Simulation summary

[r2SCAN+rVV10] glassy (Ta2O5)0.55(TiO2)0.357(BaO)0.093 (remark: a learned potential made the glass): 300 K min. thermal conductivity (Cahill-Pohl) = 0.78 W/m-K, glass-limit thermal conductivity from Cahill's formula for T ≫ ΘD = 0.84 W/m-K, vL = 4.13 km/s, transverse speed of sound = 2.29 km/s
[r2SCAN] trigonal GaGeO3 (P-31m), (10-11) face, O termination above Ga, from the bulk band edges: valence band maximum below the vacuum level = 6.82 eV
[HSEsol] trigonal Nb3Mn5Co3Al (P3m1): volume per atom = 11.9 Å3/atom
[r2SCAN+U] trigonal FeZrSbO6 (P312): B0 = 206 GPa
[r2SCAN shifted to the HSE06 gap + SOC] rhombohedral KIF2 (R-3m): static refractive index n(0) = 1.60, high-frequency dielectric constant ε∞ = 2.56, optical constant n at 589 nm = 1.62, birefringence in the long-wavelength limit = 0.243, birefringence (λ = 589 nm) = 0.261, νd = 34
[r2SCAN with HSE06 band edges] largely disordered BaMo on an Al2O3 substrate (remark: a learned potential made the glass; doubtful): hole barrier height = 5.275 eV
[r2SCAN] Sc2CoPtC (P4/mmm): net magnetization = 0.25 μ_B/atom
[HSE06] β-Si3N4 (P63/m), Al on Si's site next to B on Si's site (remark: the host may rearrange around Al_Si–B_Si(+1)): transition level ε(1+/0) measured from the VBM = 0.20 eV, transition level ε(1+/0) measured down from the CBM = 5.58 eV
[r2SCAN with HSE06 band edges] monoclinic Li2ZnSnSe4 (Pc), F dopant on a Se site, 2a (0.38, 0.33, 0.25) (remark: further charges may be stable): zero-phonon line energy E_ZPL for capture of a hole by the defect with charge -1 = 1.30 eV, structural relaxation energy after a defect of charge -1 captures a hole = 0.50 eV, mean phonon energy ħω for hole capture at q = -1 = 23 meV, lower limit of the Huang-Rhys parameter for hole capture at q = -1 = 21.4, classical hole capture barrier from the configuration coordinate diagram (initial charge -1) = 0.32 eV, peak emission energy Eem for hole capture at charge -1 (if radiative) = 0.80 eV
[r2SCAN+U] CaNiP2O7 (P-1), at 300 K: phonon thermal conductivity along the a axis = 2.2 W/m-K, b-axis lattice thermal conductivity = 2.6 W/m-K, lattice thermal conductivity along [001] = 1.9 W/m-K
[vdW-DF2] rhombohedral Hf3Ta3Zr2V (R3) (remark: doubtful: it includes the strain energy of another functional's geometry): E_form = 0.16 eV per atom
[r2SCAN] tetragonal ZrAuGe2 (P4/nmm): bare plasma frequency ωpl = 4.41 eV, RMS Fermi velocity = 5.83 ×10⁵ m/s, electrical resistivity times electron MFP = 15.7 ×10⁻¹⁶ Ω m², lowest free-carrier plasma energy = 3.92 eV, largest principal value of ωp = 4.64 eV, ρλ product along the best axis = 14.6 ×10⁻¹⁶ Ω m²
[r2SCAN] tetragonal Ba2Ag3InAl4 (P-4m2): bare plasma frequency ωpl = 4.11 eV, RMS Fermi velocity = 5.53 ×10⁵ m/s, electrical resistivity times electron MFP = 16.7 ×10⁻¹⁶ Ω m², lowest free-carrier plasma energy = 2.83 eV, largest principal value of ωp = 4.61 eV, ρλ product along the best axis = 13.1 ×10⁻¹⁶ Ω m²
[r2SCAN] trigonal BaSrV4N8 (P-31m), 300 K: phonon thermal conductivity along the a axis = 7.0 W/m-K, b-axis lattice thermal conductivity = 7.0 W/m-K, lattice thermal conductivity along [001] = 2.6 W/m-K
[r2SCAN] O-form phosphorus pentoxide: computed energy gap = 6.42 eV; vs observed: P2O5 (amorphous): optical gap = 8.6 eV (UV absorption edge)
[r2SCAN] hexagonal La3MnAlS7 (P63), 600 K: median mean free path Λ of thermal energy carriers = 27 nm, median heat-carrier speed = 2.5 km/s, κ-weighted median phonon relaxation time = 6.7 ps
[r2SCAN] tetragonal Zr4Co3Al16 (P4/mmm): nearest-neighbour Co–Al distance = 2.28 Å, shortest Al–Al bond length = 2.57 Å, nearest-neighbour Zr–Al distance = 2.91 Å
[r2SCAN] monoclinic ditungsten trinitride (Cm) (remark: metallic, and in good metals electrons carry most of the heat): B/G = 1.46, speed of longitudinal sound waves = 6.63 km/s, shear wave velocity = 3.97 km/s, average speed of sound = 4.39 km/s, θD = 590 K, minimum phonon thermal conductivity = 1.7 W/m-K
[PBEsol] Sc2SbAsO6 (R3m): θD^el = 370.6 K
[HSE06 + SOC] triclinic BaCu2GeSeS3 (P1): Seebeck coefficient along the most conductive principal axis at 900 K without doping = -195 uV/K, Seebeck coeff. (intrinsic, 2nd most conductive direction, 900 K) = -46 uV/K, intrinsic S at T = 900 K along the principal axis with the smallest σ = -335 uV/K
[r2SCAN] orthorhombic FeRhAu (Cmcm): 3d-projected local density of states at the Fermi level per eV per iron atom = 0.45, 4d-projected local density of states at the Fermi level per eV per rhodium atom = 0.47, 5d-projected local density of states at the Fermi level per eV per gold atom = 0.096
[Boltzmann equation in r2SCAN+U] orthorhombic Zn2VO4 (Imma) (remark: without scattering by spins): ratio of maximum to minimum directional lattice thermal conductivity at 300 K from the Boltzmann transport equation with r2SCAN+U = 1.50, lattice thermal conductivity along the least conductive direction at 300 K (BTE, r2SCAN+U) = 5.78 W/m-K, mean phonon thermal conductivity κph at 300 K calculated using r2SCAN with a Hubbard U correction = 6.84 W/m-K
[r2SCAN] tetragonal Na5CuO2S (P4/mmm): absolute value of eQV_zz/h at the oxygen nucleus = 3.20 MHz, position of the highest-frequency peak in the oxygen NQR spectrum = 0.960 MHz, main component Vzz of the EFG tensor at S = 0.33 ×10²¹ V/m², ηQ(S) = 0.00, absolute value of eQV_zz/h at the sulfur nucleus = 0.551 MHz, position of the highest-frequency peak in the sulfur NQR spectrum = 0.276 MHz
[r2SCAN+rVV10] monoclinic LaGeSe3 (P21/c), nonmagnetic calculation: E_form = -1.34 eV per atom
[LDA] RuGa2 (Fddd): computed energy gap = 0.15 eV; vs observed: band gap = 0.42 eV (thermal gap)
[r2SCAN with HSE06 band edges] zinc-blende gallium nitride, P dopant on a N site: transition level ε(1+/0) measured from the VBM = 0.67 eV, transition level ε(1+/0) measured down from the CBM = 2.34 eV
[r2SCAN+U+rVV10] trigonal KPbCrCl6 (P312): computed Eg^dir = 2.46 eV, computed band gap in the presence of spin-orbit coupling = 2.41 eV
[r2SCAN with HSE06 band edges] rhombohedral Sr6CaHf(BO3)6 (R-3), N dopant on an O site, Wyckoff site 18f, x = 0.04, y = 0.16, z = 0.38: FWHM at 300 K of the luminescence from electron capture by a centre of charge 0 = 0.79 eV
[r2SCAN] YNiSn (P-62m): rigidity modulus = 58.7 GPa, Young modulus = 148 GPa, Poisson's ratio = 0.26, density ρ = 7.43 g/cm^3, bulk modulus = 101 GPa, universal anisotropy = 0.26
[PBEsol] tetragonal SrPdP (I41md), uniaxial strain ε = -1% along [100]: lowest Γ-point phonon frequency excluding acoustic modes (imaginary reported as negative) = 103.2 cm-1
[r2SCAN] monoclinic K3SrAc2O6 (C2/m): volume per atom = 19.5 Å3/atom
[r2SCAN] tetragonal Pt6SnSb (P4/mmm): average atomic basin volume of platinum from Bader analysis = 17.2 Å³, average atomic basin volume of tin from Bader analysis = 13.6 Å³, average atomic basin volume of antimony from Bader analysis = 15.2 Å³